Simulation summary

Within SevenNet-l3i5 (machine-learned potential), hexagonal TaVSi [P6̄2m] is found to have a volume of the unit cell (Z = 3) of 131.8 Å³.